Computed values

Q: What does HSE06 with spin–orbit coupling give for p-type conduction in cesium silver antimony chloride double perovskite (#225)?
A: The peak thermoelectric power factor per relaxation time at room temperature is 14 ×10¹⁰ W/(m K² s), the peak thermoelectric power factor per relaxation time at 600 K is 36 ×10¹⁰ W/(m K² s) and the peak thermoelectric power factor per relaxation time at 900 K is 52 ×10¹⁰ W/(m K² s).

Q: What does r²SCAN+rVV10 give for Ba₆Ge₂ON (#225)?
A: The spectral reflectance R(λ) at 450 nm is 37 %, the spectral reflectance R(λ) at 550 nm is 33 %, the spectral reflectance R(λ) at 633 nm is 31 % and the spectral reflectance R(λ) at 650 nm is 31 %.